formula; symmetry; functional; density of electronic states at ε_F [per eV per atom]
orthorhombic SrNi5Si2; Immm; DFT (r2SCAN); 0.54
PdPtSn2; P21/m; DFT (r2SCAN); 0.35
monoclinic Mn2Rh3Ir2; C2/m; DFT (r2SCAN); 0.84
monoclinic Ca2PdSn3; Cm; DFT (r2SCAN); 0.35
rhombohedral Rb2PaW3O12; R-3m; DFT (r2SCAN); 0.35
NiPdSe3; P21/m; DFT (r2SCAN); 0.41
cubic LaScZnAl; F-43m; DFT (r2SCAN); 0.68
tetragonal WPt6Cu; P4/mmm; DFT (r2SCAN); 0.58